- Sn3NiY2 in Cm: r2SCAN meta-GGA 11 component of the elastic stiffness tensor in Voigt notation 130 GPa, 12 component of the elastic stiffness tensor in Voigt notation 63.3 GPa, 13 component of the elastic stiffness tensor in Voigt notation 37.8 GPa, 22 component of the elastic stiffness tensor in Voigt notation 128 GPa, 23 component of the elastic stiffness tensor in Voigt notation 61.2 GPa, 33 component of the elastic stiffness tensor in Voigt notation 124 GPa
- Sr3Ti2TaO9 in P-3m1: r²SCAN+U plasma energy ħω_p 2.00 eV, RMS Fermi velocity 3.48 ×10⁵ m/s, product of electrical resistivity ρ and carrier mean free path λ 43.5 ×10⁻¹⁶ Ω m², lowest free-carrier plasma energy 0.62 eV, largest intraband plasma frequency 2.40 eV, product of resistivity and electron mean free path along the most favourable axis 30.0 ×10⁻¹⁶ Ω m²
- Co2B in I4/mcm: r2SCAN meta-GGA bulk modulus B 281 GPa
- In5Cu2Mg4 in P2/m: r2SCAN meta-GGA 11 component of the elastic stiffness tensor in Voigt notation 86.0 GPa, 12 component of the elastic stiffness tensor in Voigt notation 46.4 GPa, 13 component of the elastic stiffness tensor in Voigt notation 38.5 GPa, 22 component of the elastic stiffness tensor in Voigt notation 61.6 GPa, 23 component of the elastic stiffness tensor in Voigt notation 40.2 GPa, 33 component of the elastic stiffness tensor in Voigt notation 99.1 GPa
- RuTaAs in F-43m: r2SCAN meta-GGA Ta-projected ⟨ωph⟩ 149 cm⁻¹, Ru-projected ⟨ωph⟩ 210 cm⁻¹, As-projected ⟨ωph⟩ 193 cm⁻¹
- SnCaO3 in Pnma, Ca self-interstitial, at the allowed chemical potentials that minimize its formation energy: r²SCAN with HSE06 band edges (remark: further charges may be stable) defect formation energy with EF halfway between the VBM and CBM 3.16 eV
- Co2AlSi2 in P-3m1, (11-20) surface, no spin: r2SCAN meta-GGA surface energy 1.82 J/m²
- Sc2S3 in C2/c, 600 K: r2SCAN meta-GGA 50% quantile of the κL-weighted phonon frequency distribution 62 cm⁻¹, 90% quantile of the κL-weighted phonon frequency distribution 175 cm⁻¹